Within a hydrogen-like model (on r²SCAN's band mass), F replacing O in tellurium trioxide (#167) (remark: a hydrogen-like estimate) is found to have a defect's deepest level by HSE06, from the nearer band edge of 0.04 eV and a dopant donor level below the conduction-band bottom, by HSE06 of 0.04 eV.